Computed values

Formula, Functional, Remark, Result
amorphous Hf0.72Sr0.28O1.067N0.436, r²SCAN+rVV10, a learned potential made the glass, isochoric specific heat capacity from harmonic phonons at 500 K 0.320 J g⁻¹ K⁻¹; isochoric specific heat capacity from harmonic phonons at 600 K 0.330 J g⁻¹ K⁻¹
amorphous Ge19Te72S9, r²SCAN+rVV10, a learned potential made the glass, isochoric specific heat capacity from harmonic phonons at 100 K 0.178 J g⁻¹ K⁻¹; isochoric specific heat capacity from harmonic phonons at 150 K 0.201 J g⁻¹ K⁻¹; isochoric specific heat capacity from harmonic phonons at 200 K 0.212 J g⁻¹ K⁻¹; isochoric specific heat capacity from harmonic phonons at 250 K 0.218 J g⁻¹ K⁻¹; isochoric specific heat capacity from harmonic phonons at room temperature 0.221 J g⁻¹ K⁻¹; isochoric specific heat capacity from harmonic phonons at 400 K 0.225 J g⁻¹ K⁻¹
amorphous (HfO2)0.807(Al2O3)0.091(Ta2O5)0.045(ZrO2)0.057, r²SCAN+rVV10, a learned potential made the glass, isochoric specific heat capacity from harmonic phonons at 100 K 0.122 J g⁻¹ K⁻¹; isochoric specific heat capacity from harmonic phonons at 150 K 0.184 J g⁻¹ K⁻¹; isochoric specific heat capacity from harmonic phonons at 200 K 0.234 J g⁻¹ K⁻¹; isochoric specific heat capacity from harmonic phonons at 250 K 0.272 J g⁻¹ K⁻¹; isochoric specific heat capacity from harmonic phonons at room temperature 0.300 J g⁻¹ K⁻¹; isochoric specific heat capacity from harmonic phonons at 400 K 0.338 J g⁻¹ K⁻¹
amorphous Ge23As42Te35, r²SCAN+rVV10, a learned potential made the glass, isochoric specific heat capacity from harmonic phonons at 100 K 0.195 J g⁻¹ K⁻¹; isochoric specific heat capacity from harmonic phonons at 150 K 0.229 J g⁻¹ K⁻¹; isochoric specific heat capacity from harmonic phonons at 200 K 0.244 J g⁻¹ K⁻¹; isochoric specific heat capacity from harmonic phonons at 250 K 0.253 J g⁻¹ K⁻¹; isochoric specific heat capacity from harmonic phonons at room temperature 0.257 J g⁻¹ K⁻¹; isochoric specific heat capacity from harmonic phonons at 400 K 0.262 J g⁻¹ K⁻¹
amorphous Fe57B20W13Co10, DFT (r2SCAN), a learned potential made the glass, isochoric specific heat capacity from harmonic phonons at 500 K 0.369 J g⁻¹ K⁻¹; isochoric specific heat capacity from harmonic phonons at 600 K 0.376 J g⁻¹ K⁻¹
amorphous Ge22Sb13Se21S44, r²SCAN+rVV10, a learned potential made the glass, isochoric specific heat capacity from harmonic phonons at 500 K 0.385 J g⁻¹ K⁻¹; isochoric specific heat capacity from harmonic phonons at 600 K 0.389 J g⁻¹ K⁻¹
amorphous Si65C8N18O9 (density 2.671 g/cm³), r²SCAN+rVV10, a learned potential made the glass, isochoric specific heat capacity from harmonic phonons at 500 K 0.908 J g⁻¹ K⁻¹; isochoric specific heat capacity from harmonic phonons at 600 K 0.952 J g⁻¹ K⁻¹
amorphous (TiO2)0.81(Bi2O3)0.19, r²SCAN+rVV10, a learned potential made the glass, isochoric specific heat capacity from harmonic phonons at 500 K 0.488 J g⁻¹ K⁻¹; isochoric specific heat capacity from harmonic phonons at 600 K 0.504 J g⁻¹ K⁻¹
amorphous Hf0.62Si0.38O1.286N0.476, r²SCAN+rVV10, a learned potential made the glass, isochoric specific heat capacity from harmonic phonons at 100 K 0.126 J g⁻¹ K⁻¹; isochoric specific heat capacity from harmonic phonons at 150 K 0.190 J g⁻¹ K⁻¹; isochoric specific heat capacity from harmonic phonons at 200 K 0.243 J g⁻¹ K⁻¹; isochoric specific heat capacity from harmonic phonons at 250 K 0.285 J g⁻¹ K⁻¹; isochoric specific heat capacity from harmonic phonons at room temperature 0.318 J g⁻¹ K⁻¹; isochoric specific heat capacity from harmonic phonons at 400 K 0.364 J g⁻¹ K⁻¹
amorphous In56Zn44 oxide, r²SCAN+rVV10, a learned potential made the glass, isochoric specific heat capacity from harmonic phonons at 100 K 0.189 J g⁻¹ K⁻¹; isochoric specific heat capacity from harmonic phonons at 150 K 0.270 J g⁻¹ K⁻¹; isochoric specific heat capacity from harmonic phonons at 200 K 0.330 J g⁻¹ K⁻¹; isochoric specific heat capacity from harmonic phonons at 250 K 0.373 J g⁻¹ K⁻¹; isochoric specific heat capacity from harmonic phonons at room temperature 0.403 J g⁻¹ K⁻¹; isochoric specific heat capacity from harmonic phonons at 400 K 0.440 J g⁻¹ K⁻¹
amorphous (La2O3)0.333(SrO)0.667, r²SCAN+rVV10, a learned potential made the glass, isochoric specific heat capacity from harmonic phonons at 100 K 0.203 J g⁻¹ K⁻¹; isochoric specific heat capacity from harmonic phonons at 150 K 0.277 J g⁻¹ K⁻¹; isochoric specific heat capacity from harmonic phonons at 200 K 0.323 J g⁻¹ K⁻¹; isochoric specific heat capacity from harmonic phonons at 250 K 0.351 J g⁻¹ K⁻¹; isochoric specific heat capacity from harmonic phonons at room temperature 0.369 J g⁻¹ K⁻¹; isochoric specific heat capacity from harmonic phonons at 400 K 0.390 J g⁻¹ K⁻¹
amorphous (Ta2O5)0.65(Al2O3)0.35, r²SCAN+rVV10, a learned potential made the glass, isochoric specific heat capacity from harmonic phonons at 100 K 0.140 J g⁻¹ K⁻¹; isochoric specific heat capacity from harmonic phonons at 150 K 0.211 J g⁻¹ K⁻¹; isochoric specific heat capacity from harmonic phonons at 200 K 0.268 J g⁻¹ K⁻¹; isochoric specific heat capacity from harmonic phonons at 250 K 0.312 J g⁻¹ K⁻¹; isochoric specific heat capacity from harmonic phonons at room temperature 0.346 J g⁻¹ K⁻¹; isochoric specific heat capacity from harmonic phonons at 400 K 0.392 J g⁻¹ K⁻¹